Calculated properties

HSE06 gives AlRu₆Ti₅ in Immm, #71 a density of states N(E) averaged over approximately E_F ± 0.4 eV of 0.225 states/eV per atom.
PBEsol predicts that a neutral Rb monovacancy (V_{Rb}) (7-fold site) in F₆Rb₃Rh in P1̄, #2 (30-site supercell) has a net spin magnetic moment per cell of 1 μB and a largest local magnetic moment (spin contribution) of 0.279 μB.
r2SCAN+rVV10 with HSE06 band edges predicts that R3̄m Al₄C₃(0001) with a P3̄m1 ZrSe₂(0001) overlayer has an E_v(ZrSe₂) - E_v(Al₄C₃) of -0.224 eV and an E_c(ZrSe₂) - E_c(Al₄C₃) of -1.52 eV.
r2SCAN gives CrMo₃ in Fm3̄m, #225 an absorptive part of the interband relative permittivity at 0.5 eV of 73, an absorptive part of the interband relative permittivity at 0.75 eV of 60, an absorptive part of the interband relative permittivity at 1 eV of 41, an absorptive part of the interband relative permittivity at 1.25 eV of 65, an absorptive part of the interband relative permittivity at 1.5 eV of 40 and an absorptive part of the interband relative permittivity at 2 eV of 32.
r2SCAN gives MnPt in P4/mmm, #123 an absorptive part of the interband relative permittivity at 3 eV of 19 and an absorptive part of the interband relative permittivity at 5 eV of 6.3.
r2SCAN predicts that TbMg2Ni in Cmcm has a bulk modulus B_0 of 61 GPa.
HSEsol gives alpha-FeSi₂ (uniaxial [001] strain of +2%) a density of states N(E) averaged over approximately E_F ± 0.2 eV of 0.294 states/eV per atom, a mean carrier speed at the Fermi energy of 3.101 10⁵ m/s, a strain-induced change in total energy of 6.990 meV per atom and an axial stress under uniaxial loading (tensile positive) of 9.621 GPa.
r2SCAN + SOC predicts that CrV₂Zn in P4/mmm, #123 has a m_orb(V) for M ∥ c of -0.011 μB and a vanadium orbital moment m_orb for S ∥ a of -0.010 μB.
r2SCAN gives Mg₂O₁₃Sn₉ in C2/m, #12 an E_form of -1.7 eV per atom.
r2SCAN+rVV10 predicts that Ag₂AsBaTe₄ in I222, #23 has a L* value of 66, a color coordinate a* of 5, a CIE b* of 4 and a colour coordinate C* (CIELAB) of 6.
r2SCAN+rVV10 predicts that Fm-3m Co2MnSi(110) on Pnma LaGaO3(100) has a minimum interfacial distance of 1.89 Å and a potential step due to the interface dipole of 0.995 eV.
r2SCAN+U+rVV10 predicts that Br₂CaCuO₂Sr in I4mm, #107 has a net spin moment of 0.0 Bohr magnetons per atom.